DFT results

According to r2SCAN meta-GGA, monoclinic La$_2$O$_7$Ti$_2$ (remark: signs depend on the cell's orientation) has an electronic contribution to the Pockels coefficient r$_{22}$ of -1.44 pm/V, an electronic contribution to the Pockels coefficient r$_{61}$ of -0.64 pm/V, an electronic contribution to the Pockels coefficient r$_{12}$ of -0.63 pm/V, an electronic contribution to the Pockels coefficient r$_{32}$ of 0.19 pm/V, an electronic contribution to the Pockels coefficient r$_{52}$ of -0.01 pm/V and an electronic contribution to the Pockels coefficient r$_{63}$ of -0.01 pm/V. According to r2SCAN meta-GGA, InN$_4$TaZn$_2$ (space group No. 31) (remark: signs depend on the cell's orientation) has an electronic contribution to the Pockels coefficient r$_{33}$ of -1.39 pm/V, an electronic contribution to the Pockels coefficient r$_{51}$ of 0.97 pm/V, an electronic contribution to the Pockels coefficient r$_{13}$ of 1.00 pm/V, an electronic contribution to the Pockels coefficient r$_{23}$ of 0.92 pm/V and an electronic contribution to the Pockels coefficient r$_{42}$ of 0.85 pm/V.